Simulation summary

PtHfSr2O6 (space group Fm-3m, cubic) | HSE06 | average volume per atom: 12.9 Å3/atom
CoCaSi (space group P4/nmm, tetragonal) | r2SCAN | resistivity at room temperature with current parallel to a: 22 μΩ-cm | ρc(300 K): 18 μΩ-cm
CdPbGe2Cl8 (space group P-1, triclinic) | r2SCAN+rVV10 | Ge–Cl nearest-neighbor distance: 2.35 Å | Cd–Cl nearest-neighbor distance: 2.56 Å | Pb–Cl nearest-neighbor distance: 2.87 Å
Pd2MnIn (space group Fm-3m) | r2SCAN | Re(ε) at 633 nm: -4.7 | imaginary dielectric function ε2(633 nm): 7.1
AuBa8As5 (space group I-4, tetragonal) | r2SCAN+rVV10 | first-order pressure coefficient of the electronic gap: -26.4 meV/GPa | calculated volume deformation potential of the band gap aV: 0.87 eV | calculated dE_g^dir/d ln V: 0.67 eV | inverse volume compressibility: 32.8 GPa
Mo3Cr2MnB4 (space group Amm2) | r2SCAN | 4d-projected electron count per Mo site in the occupied bands: 5.1 | centre of gravity of the occupied Mo 4d states with respect to the Fermi energy: -3.79 eV | 3d-projected electron count per Cr site in the occupied bands: 5.1 | centre of gravity of the occupied Cr 3d states with respect to the Fermi energy: -2.39 eV | 3d-projected electron count per Mn site in the occupied bands: 5.7 | centre of gravity of the occupied Mn 3d states with respect to the Fermi energy: -2.94 eV
IrCuCaO5 (space group P-1, triclinic) | r2SCAN+U | hull distance: 41 meV atom⁻¹ | crystallographic density Dx: 6.59 g/cm³ | E_form (SOC): -1.474 eV per atom
Ba3InSe4Br (space group I4/mcm), In on Ba's site, site 8h at 0.15 0.65 0, in the growth that favours it most | r2SCAN+rVV10 with HSE06 band edges (remark: further charges may be stable) | E_form at the VBM (q = +1): 0.10 eV | E_form at the VBM (q = -1): 2.05 eV